Computed values

1. potassium metaaluminate (P4<sub>1</sub>2<sub>1</sub>2, #92), gap: HSE06, wavelength: 589, thickness: 500: r2SCAN+rVV10 with independent particles and HSE06's gap, at 589 nm refractive index n at 589 nm (below the direct band gap) 1.60, birefringence at 589 nm (if below the direct band gap) 0.002